DFT results

Formula	Symmetry	Theory	Remark	Result	experiment
I$_7$Li$_3$Pa	Cm, No. 8	r2SCAN+rVV10	-	ΔE$_f$ -1.20 eV/atom	-
BCHf$_2$	Cmcm, No. 63	r²SCAN	-	real part of the dielectric constant at a wavelength of 633 nm 9.1; imaginary relative permittivity (2nk) at 633 nm 16	-
C$_6$H$_6$NO$_6$P	P2$_1$, No. 4	r2SCAN+rVV10	-	C$_{11}$ 24.6 GPa; C$_{12}$ 12.3 GPa; C$_{13}$ 12.9 GPa; C$_{22}$ 31.0 GPa; C$_{23}$ 13.4 GPa; C$_{33}$ 20.8 GPa	-
ScCo on an O-terminated diamond (110) substrate	-	r2SCAN with HSE06 band edges	this method failed its lab check	n-type SBH 3.59 eV; p-type SBH 1.71 eV	-
CuMn$_2$O$_{12}$P$_3$	P$\bar{1}$, No. 2	r2SCAN+U	-	C$_{45}$ 3.7 GPa; C$_{46}$ 9.4 GPa; C$_{56}$ 11.4 GPa	-
Ba$_6$BiSi$_2$	Immm, No. 71	r²SCAN	-	number of electrons outside the atoms per formula unit 0.36	-
Mg$_2$NiRuSb$_2$	Ibam, No. 72	r²SCAN	-	imaginary dielectric function ε$_2$ (interband only) at 0.5 eV 40; imaginary dielectric function ε$_2$ (interband only) at 0.75 eV 21; imaginary dielectric function ε$_2$ (interband only) at 1 eV 21; imaginary dielectric function ε$_2$ (interband only) at 1.25 eV 16; imaginary dielectric function ε$_2$ (interband only) at 1.5 eV 12; imaginary dielectric function ε$_2$ (interband only) at 2 eV 9.6	-
La2Cu2In	P4/mbm	r²SCAN	-	width of the hyperbolic region 0.00 eV; absorptive part ε$_2$ of the interband dielectric function averaged from 800 to 2500 nm 39	-
Pnma yttrium fluoride (111) with a Pm$\bar{3}$m ZrRu (110) overlayer	-	r2SCAN+rVV10	-	d$_{min}$ (film–substrate) 2.14 angstrom; interfacial dipole energy 0.62 eV	-
lanthanum (001) on a diamond-type carbon (001) substrate	-	r2SCAN+rVV10	this method failed its lab check	separation work 3.41 J/m^2; W$_{adh}$ (upper limit 2 × metal surface energy) 1.68 J/m^2; θ$_c$ 0 deg	La on C (graphite): work of adhesion 1.22 J/m² (1173 K, liquid metal, contact angle)
CuMg$_5$Ni$_4$	P4/mmm, No. 123	r²SCAN	-	PDOS(E$_F$) of nickel 3d orbitals per eV per atom of Ni 0.40; PDOS(E$_F$) of copper 3d orbitals per eV per atom of Cu 0.064	-
Ca2Rh4Ga3Sn	P-4m2	r²SCAN	-	rigidity modulus 25.7 GPa; modulus of elasticity 71.6 GPa; Poisson coefficient 0.39; crystallographic density D$_x$ 7.21 g/cm³; B 110 GPa; A^U 0.41	-